First-principles data

| crystal | space group | theory | theoretical smallest valence-to-conduction band separation at the same k-point [eV] |
|---|---|---|---|
| K7N12Cl | R-3, rhombohedral | DFT-HSE06 | 1.08 |